Calculated properties

Q: What does r²SCAN give for UVC2 in Pnma?
A: The incompressibility is 248 GPa.

Q: What does r²SCAN give for Y2Fe2CP2 in C2/m?
A: The incompressibility is 97 GPa.

Task: estimate the r²SCAN result for Ba3YSb2O9 in P-3m1.
Answer: incompressibility 138 GPa

Q: What does r2SCAN+rVV10 give for CuZn2GaTe4 in I-42m?
A: The incompressibility is 55 GPa.

Q: What does r²SCAN give for Mg2Ga9Sn in P4/mmm?
A: The incompressibility is 57 GPa.

Task: estimate the r2SCAN+U result for 12R-Rb2LiFeF6.
Answer: incompressibility 46 GPa

Task: estimate the r²SCAN result for Mg6ZnIn5 in P2/m.
Answer: incompressibility 49 GPa

Task: estimate the r²SCAN result for antiperovskite La3PbC.
Answer: incompressibility 64 GPa

Q: What does r²SCAN give for La2CuGa in Fm-3m?
A: The incompressibility is 54 GPa.

Q: What does r2SCAN+rVV10 give for Ba2AuBi3 in Pmm2?
A: The incompressibility is 37 GPa.

Task: estimate the r²SCAN result for LaRhSi3 in I4mm.
Answer: incompressibility 122 GPa

Task: estimate the r2SCAN+rVV10 result for Mg3In2S6 in P3m1.
Answer: incompressibility 65 GPa

Task: estimate the r²SCAN result for ZnAl2SiN4 in I-42m.
Answer: incompressibility 214 GPa

Q: What does PET-OMat-S (machine-learned potential) give for ScSiGe in Cmcm?
A: The incompressibility is 79 GPa.

Task: estimate the r2SCAN+rVV10 result for BeB2C2 in Pmmn.
Answer: incompressibility 204 GPa

Q: What does PET-OMat-S (machine-learned potential) give for MnPt7 in Cmmm?
A: The incompressibility is 192 GPa.

Q: What does r2SCAN+rVV10 give for Cs2Au2SnS4 in Fddd?
A: The incompressibility is 20 GPa.

Q: What does r²SCAN give for Mg3WO6 in P21/c?
A: The incompressibility is 158 GPa.

Task: estimate the r2SCAN+U result for Cs2KVF6 in R-3m.
Answer: incompressibility 40 GPa

Task: estimate the r2SCAN+rVV10 result for La4Bi2SbP in P2/m.
Answer: incompressibility 59 GPa

Q: What does r²SCAN give for BaCa2Ag4 in Immm?
A: The incompressibility is 38 GPa.

Task: estimate the r²SCAN result for V3Fe4Ga in Pmmm (remark: doubtful).
Answer: incompressibility 125 GPa

Q: What does r²SCAN give for Mg5PdAl in P4/mmm?
A: The incompressibility is 55 GPa.

Task: estimate the r2SCAN+rVV10 result for V2O5 in P4.
Answer: incompressibility 39 GPa
In experiments on V2O5 (Pmmn), the bulk modulus is 50 GPa.